Within HSE06 hybrid DFT, ZrNbCGa (P-3m1) is found to have a formation energy from the elements of -0.77 eV/atom.
Within SCAN, AgV$_3$ (No. 65) is found to have a formation energy from the elements of 0.12 eV/atom.
Within optPBE-vdW, MoSi2-type FeAl2 (I4/mmm) is found to have a formation energy from the elements of -0.37 eV/atom. Measurements on FeAl2 (P-1) find a formation enthalpy of -18.9 kcal/mol (298 K).
thallium fluoride (No. 63) was studied in OFR2 (remark: doubtful: it includes the strain energy of another functional's geometry), where its formation energy from the elements equals -1.69 eV/atom. In the lab, TlF (Pbcm) shows a formation enthalpy of -324.7 kJ/mol (298 K).
GaInIr$_2$ (No. 123) was studied in HSE06 hybrid DFT, where its formation energy from the elements equals -0.41 eV/atom.
TlY(SeO4)2 (P-3m1) was studied in r2SCAN meta-GGA, where its formation energy from the elements equals -1.48 eV/atom.
Within r2SCAN meta-GGA, MnFeGa2 (R-3m) is found to have a formation energy from the elements of -0.14 eV/atom.
C$_{15}$H$_{16}$ClNO$_2$S (No. 2) was studied in r2SCAN+rVV10, where its formation energy from the elements equals -0.16 eV/atom.